DFT results

## cesium nitrate-II
optB86b-vdW results
formation energy: -1.16 eV per atom
measured: formation enthalpy -506 kJ/mol (298 K)